Simulation summary

With r2SCAN meta-GGA, we obtain for LaIr$_{2}$P in No. 63 a net magnetic moment μ of 0.00 μB per atom.
Calculations on Na2(BF4)F in I41/amd with HSE06 hybrid DFT yield a theoretical band-gap energy of 8.66 eV.